Calculated properties

- BaMnO2Br (Cmcm): r2SCAN+U average on-site force constant of Ba 91 N/m, average on-site force constant of Mn 350 N/m, average on-site force constant of O 198 N/m, average on-site force constant of Br 36 N/m
- ZnMo2O7 (P2_1): r2SCAN average on-site force constant of Zn 153 N/m, average on-site force constant of Mo 936 N/m, average on-site force constant of O 273 N/m
- ScSnMoO6 (P4_2nm): r2SCAN+U average on-site force constant of Sc 233 N/m, average on-site force constant of Sn 390 N/m, average on-site force constant of Mo 475 N/m, average on-site force constant of O 218 N/m
- cubic TiC: r2SCAN average on-site force constant of Ti 290 N/m, average on-site force constant of C 252 N/m
- Sr2FeF6 (P2_1/c): r2SCAN+U average on-site force constant of Sr 121 N/m, average on-site force constant of Fe 232 N/m, average on-site force constant of F 84 N/m
- La2O2S (P63/mmc): r2SCAN average on-site force constant of La 184 N/m, average on-site force constant of O 120 N/m, average on-site force constant of S 84 N/m
- Mg2Sn2As3P (C2): r2SCAN+rVV10 average on-site force constant of Mg 97 N/m, average on-site force constant of Sn 173 N/m, average on-site force constant of As 142 N/m, average on-site force constant of P 150 N/m
- AgIn3P2Se2 (P-4m2): r2SCAN+rVV10 average on-site force constant of Ag 51 N/m, average on-site force constant of In 140 N/m, average on-site force constant of P 167 N/m, average on-site force constant of Se 120 N/m
- CuAlSeS (Cc): r2SCAN average on-site force constant of Cu 62 N/m, average on-site force constant of Al 184 N/m, average on-site force constant of Se 156 N/m, average on-site force constant of S 170 N/m
- TiSnO3 (P2_1/m): r2SCAN+rVV10 average on-site force constant of Ti 449 N/m, average on-site force constant of Sn 140 N/m, average on-site force constant of O 196 N/m
- GdRe4Si2 (Pnnm): r2SCAN average on-site force constant of Gd 145 N/m, average on-site force constant of Re 298 N/m, average on-site force constant of Si 233 N/m
- Y2Ti2O7 (C2/m): r2SCAN average on-site force constant of Y 241 N/m, average on-site force constant of Ti 511 N/m, average on-site force constant of O 209 N/m
- defect chalcopyrite CdAl2S4 (I-4): r2SCAN average on-site force constant of Cd 95 N/m, average on-site force constant of Al 210 N/m, average on-site force constant of S 155 N/m
- tychite (Na6Mg2(CO3)4(SO4)): r2SCAN average on-site force constant of Na 53 N/m, average on-site force constant of Mg 165 N/m, average on-site force constant of C 918 N/m, average on-site force constant of S 1242 N/m, average on-site force constant of O 388 N/m
- Cd2GeSiAs4 (I-4): r2SCAN+rVV10 average on-site force constant of Cd 93 N/m, average on-site force constant of Ge 182 N/m, average on-site force constant of Si 203 N/m, average on-site force constant of As 165 N/m
- hexagonal V2N: r2SCAN average on-site force constant of V 262 N/m, average on-site force constant of N 304 N/m
- stannite-type Cu2ZnGeS4: r2SCAN average on-site force constant of Cu 70 N/m, average on-site force constant of Zn 100 N/m, average on-site force constant of Ge 229 N/m, average on-site force constant of S 160 N/m
- ordered FeSe0.5S0.5 (P4mm): r2SCAN+rVV10 average on-site force constant of Fe 151 N/m, average on-site force constant of Se 139 N/m, average on-site force constant of S 144 N/m
- MgH2P2O6·4H2O (P-1): r2SCAN+rVV10 average on-site force constant of Mg 187 N/m, average on-site force constant of H 260 N/m, average on-site force constant of P 933 N/m, average on-site force constant of O 466 N/m
- Zn2PdO4 (P4_122): r2SCAN average on-site force constant of Zn 154 N/m, average on-site force constant of Pd 614 N/m, average on-site force constant of O 218 N/m
- AgAuF6 (R-3): r2SCAN average on-site force constant of Ag 131 N/m, average on-site force constant of Au 791 N/m, average on-site force constant of F 114 N/m
- BaSrTa2O7 (Immm): r2SCAN average on-site force constant of Ba 98 N/m, average on-site force constant of Sr 116 N/m, average on-site force constant of Ta 507 N/m, average on-site force constant of O 207 N/m
- CaNiGe (P4/nmm): r2SCAN average on-site force constant of Ca 77 N/m, average on-site force constant of Ni 83 N/m, average on-site force constant of Ge 119 N/m
- LiVO2 (C2/m): r2SCAN+U average on-site force constant of Li 49 N/m, average on-site force constant of V 313 N/m, average on-site force constant of O 193 N/m
- TaNiGa (F-43m): r2SCAN average on-site force constant of Ta 245 N/m, average on-site force constant of Ni 225 N/m, average on-site force constant of Ga 166 N/m